Computed values

Compound, Symmetry, System, Theory, Result
monoclinic Na3Cu4S4, "C2/m, no. 12", -, r²SCAN+rVV10, minimum plasma energy over polarizations 0.26 eV; flat-surface absorptance averaged over the solar spectrum 73 %; LSPR quality factor −ε′/ε″ (λ = 633 nm) 0.00; reflectivity at 633 nm 16 %
cubic Mg2PdSb, "Fm-3m, no. 225", "wavelength: 633, thickness: 10", PBEsol, minimum plasma energy over polarizations 6.86 eV; reflectivity at 633 nm 71 %; LSPR quality factor −ε′/ε″ (λ = 633 nm) 0.72; L* value 86; redness (a*) 0.00; colour coordinate b* 4
hexagonal LiYI3, "P6_322, no. 182", -, r²SCAN+rVV10, minimum plasma energy over polarizations 0.98 eV; flat-surface absorptance averaged over the solar spectrum 77 %
cubic YMgAu2, "Fm-3m, no. 225", "wavelength: 633, thickness: 10", PBE, minimum plasma energy over polarizations 6.40 eV; reflectivity at 633 nm 65 %; LSPR quality factor −ε′/ε″ (λ = 633 nm) 1.15; L* value 76; redness (a*) 9; colour coordinate b* 8
orthorhombic KThSe4, "Pmmm, no. 47", -, r²SCAN+rVV10, minimum plasma energy over polarizations 0.22 eV; flat-surface absorptance averaged over the solar spectrum 59 %; LSPR quality factor −ε′/ε″ (λ = 633 nm) 0.07; reflectivity at 633 nm 41 %
B2 MgHg, -, "wavelength: 633, thickness: 10", PBE, minimum plasma energy over polarizations 9.85 eV; reflectivity at 633 nm 86 %; LSPR quality factor −ε′/ε″ (λ = 633 nm) 2.71; L* value 89; redness (a*) 10; colour coordinate b* 2
SrPt2Si2, I4/mmm, "wavelength: 800, thickness: 10", PBE, minimum plasma energy over polarizations 4.98 eV; reflectivity at 800 nm 71 %; LSPR quality factor −ε′/ε″ (λ = 800 nm) 1.12; L* value 75; redness (a*) 8; colour coordinate b* 23
tetragonal K3Li2Bi4, "I4/mmm, no. 139", -, r²SCAN+rVV10, minimum plasma energy over polarizations 0.34 eV; flat-surface absorptance averaged over the solar spectrum 31 %; LSPR quality factor −ε′/ε″ (λ = 555 nm) 6.52; reflectivity at 555 nm 71 %; 555 nm reflectivity contrast between light polarizations 73 points
orthorhombic PtCuIn3Sn, "Pmm2, no. 25", "wavelength: 800, thickness: 10", PBEsol, minimum plasma energy over polarizations 6.28 eV; reflectivity at 800 nm 70 %; LSPR quality factor −ε′/ε″ (λ = 800 nm) 0.53; L* value 87; redness (a*) -1; colour coordinate b* -1
rhombohedral ThCl2, "R-3m, no. 166", -, r²SCAN, minimum plasma energy over polarizations 0.40 eV; flat-surface absorptance averaged over the solar spectrum 50 %; LSPR quality factor −ε′/ε″ (λ = 633 nm) 1.09; reflectivity at 633 nm 61 %; light transmittance τ_v of a layer of thickness 10 nm under daylight illumination 84 %
CuAg3Al9, I4mm, "wavelength: 633, thickness: 10", r²SCAN+rVV10, minimum plasma energy over polarizations 4.36 eV
tetragonal Ti3Ta2Mo2Zn, "P4/mmm, no. 123", "wavelength: 633, thickness: 10", r²SCAN, minimum plasma energy over polarizations 2.42 eV; reflectivity at 633 nm 60 %; LSPR quality factor −ε′/ε″ (λ = 633 nm) 0.12; L* value 80; redness (a*) 3; colour coordinate b* 4